Calculated properties

| Compound | Space group | Case | Method | Result |
|---|---|---|---|---|
| AgZnF3 | Cmcm, No. 63 | - | r2SCAN meta-GGA | principal component of the electric field gradient at the silver site 6.52 ×10²¹ V/m²; EFG asymmetry (Ag) 0.88; principal component of the electric field gradient at the zinc site -1.73 ×10²¹ V/m²; EFG asymmetry (Zn) 0.29; absolute value of eQV_zz/h at the zinc nucleus 5.10 MHz; highest Zn NQR frequency 1.51 MHz |
| RhGeTe | Pbca | temperature: 600, bands: hse06, doping: 21 | Boltzmann transport at a constant relaxation time (r2SCAN's bands fitted to HSE06's, with spin-orbit coupling) | CRTA Seebeck coefficient α at a p-type doping level of 10²¹ cm⁻³ and 600 K 89 μV/K; conductivity effective mass m*c at 600 K for a hole concentration of 10²¹ cm⁻³ 0.75 m_e; Fermi surface complexity factor at a hole concentration of 10²¹ cm⁻³ and 600 K 3.1; power factor S²σ at optimal hole doping at 600 K for a relaxation time of 10 fs 43.4 μW/(cm K²); p-type PF_max (best axis, 600 K, τ = 10 fs) 58.3 μW/(cm K²); peak σS² along the most favourable axis relative to σS² along the least favourable axis at equal p-type doping (600 K) 1.7 |